{"formula": "Ti6Rh7Al16", "sg": "Fm-3m", "xc": "r2SCAN", "modulus of hydrostatic compression [GPa]": 153}
{"formula": "C6H3B3F9K3", "sg": "P-1", "xc": "r²SCAN+rVV10", "modulus of hydrostatic compression [GPa]": 19.7}